DFT results

| crystal | symmetry | theory | net magnetization [μB per atom] |
|---|---|---|---|
| K2TlBiCl6 | P21/c | r²SCAN+rVV10 | 0.0 |